Calculated properties

We ran r2SCAN+rVV10 on ScLaSb (101) in I4/mmm, No. 139 (outermost layer half a plane of Sc, subsurface La) and found that its outward relaxation of surface Sc atoms relative to the slab center is -0.12 Å.